First-principles data

Q: What does hybrid DFT (HSE06) give for the (010) surface of β-Ca2SiO4 (space group P21/c) (ending in half a plane of Ca2O2 over CaO2, Si, 2 O, Si, CaO2 and Ca2O2, from the bulk band edges)?
A: The E_vac − E_CBM is -0.86 eV.

Task: estimate the hybrid DFT (HSE06) result for the (100) surface of Ca11InSb9 (space group Iba2) (ending in 2 Ca over Sb, from the bulk band edges).
Answer: E_vac − E_CBM 2.50 eV

Task: estimate the HSE06+D3(BJ) result for a sheet of Pt2Se3Te (space group Pm) (1 layer) (remark: doubtful: this k-mesh is coarse for a metal).
Answer: E_vac − E_CBM 3.92 eV

Q: What does DFT (r2SCAN) give for a (001)-oriented surface of tetragonal NaAgF4 (space group I4/mcm) (terminated by a half-occupied layer of Na over 2 F, from the bulk band edges)?
A: The E_vac − E_CBM is 4.79 eV.

Task: estimate the DFT (r2SCAN) result for a (110)-oriented surface of orthorhombic Ca4PNSe (space group Cmcm) (terminated by a half-occupied layer of Ca over Ca, from the bulk band edges).
Answer: E_vac − E_CBM 0.95 eV

Task: estimate the vdW-DF3-opt1 result for a (010) film of MgHgS2 (with a thickness of about 9 Å, orientation given in the ordered crystal's own axes).
Answer: E_vac − E_CBM 4.54 eV

Task: estimate the hybrid DFT (HSE06) result for a (100)-oriented surface of cubic Ba2BiScO6 (space group Fm-3m) (terminated by BiScO4 over Ba2O2, from the bulk band edges).
Answer: E_vac − E_CBM 3.01 eV

Task: estimate the DFT (r2SCAN) result for a (130)-oriented surface of orthorhombic SrYCuSe2S (space group Cmcm) (terminated by Cu over SrS, from the bulk band edges).
Answer: E_vac − E_CBM 2.91 eV

Q: What does DFT (r2SCAN) give for a (110)-oriented surface of alpha-PrB3O6 (terminated by O over O and B, from the bulk band edges) (remark: 4f levels left out)?
A: The E_vac − E_CBM is 1.71 eV.

Q: What does DFT (r2SCAN) give for a (01-11)-oriented surface of trigonal Ba3SrTa2O9 (space group P-3m1) (terminated by a half-occupied layer of BaO over Ba, from the bulk band edges)?
A: The E_vac − E_CBM is -0.06 eV.

Task: estimate the r2SCAN+D3(BJ)-ATM result for a sheet of In3SeF7 (remark: doubtful).
Answer: E_vac − E_CBM 4.26 eV

Q: What does hybrid DFT (HSE06) give for a (10-10)-oriented surface of hexagonal Cs2NaC6N9 (space group P63/m) (terminated by N over Cs2C2N2, from the bulk band edges)?
A: The E_vac − E_CBM is 0.57 eV.

Task: estimate the SG4 result for a (100)-oriented surface of orthorhombic InAlAsSb (space group Pmn21) (15.1-Å-thick slab).
Answer: E_vac − E_CBM 3.83 eV

Task: estimate the hybrid DFT (HSE06) result for a (110)-oriented surface of monoclinic GdMoO4Cl (space group C2/m) (terminated by Cl over O, from the bulk band edges).
Answer: E_vac − E_CBM 5.29 eV

Q: What does DFT (r2SCAN) give for a (11-1)-oriented surface of monoclinic ZrTiO4 (space group P2/c) (terminated by 2 O over O, from the bulk band edges)?
A: The E_vac − E_CBM is 4.20 eV.

Q: What does r2SCAN+rVV10 give for the (01-12) surface of LaY2ScSe6 (space group R3) (ending in Se over Se and Y, from the bulk band edges)?
A: The E_vac − E_CBM is 3.50 eV.

Q: What does DFT (r2SCAN) give for a (100)-oriented surface of orthorhombic BeCdSe2 (space group Pmn21) (9.7-Å-thick slab)?
A: The E_vac − E_CBM is 3.60 eV.

Task: estimate the hybrid DFT (HSE06) result for a (100)-oriented surface of orthorhombic Ag3PS4 (space group Pmn21) (terminated by AgS over AgPS2, from the bulk band edges).
Answer: E_vac − E_CBM 3.82 eV

Q: What does r2SCAN+D3(BJ) give for a sheet of monoclinic BiSb5SeTe8 (space group Cm) (layer count 2) (remark: doubtful)?
A: The E_vac − E_CBM is 4.25 eV.

Q: What does HSEsol give for a (001)-oriented surface of cubic SnF3 (space group Fm-3m) (13.0-Å-thick slab)?
A: The E_vac − E_CBM is 4.48 eV.

Q: What does DFT (r2SCAN) give for a (101)-oriented surface of tetragonal La2Mn2O3Se2 (space group I4/mmm) (terminated by La over O, from the bulk band edges)?
A: The E_vac − E_CBM is 1.58 eV.

Task: estimate the DFT (r2SCAN) result for the (101) surface of Cs3(HSeO4)(SeO4) (space group P21/m) (ending in 2 O (out of SeO2) over Cs, Se (out of SeO2) and O, from the bulk band edges).
Answer: E_vac − E_CBM 2.42 eV

Task: estimate the DFT (PBEsol) result for a (10-10)-oriented surface of hexagonal FrSnAs (space group P63mc) (7.3-Å-thick slab).
Answer: E_vac − E_CBM 2.64 eV

Task: estimate the r2SCAN+rVV10 result for the (101) surface of GeF2 (space group P212121) (ending in Ge over F, from the bulk band edges).
Answer: E_vac − E_CBM 2.39 eV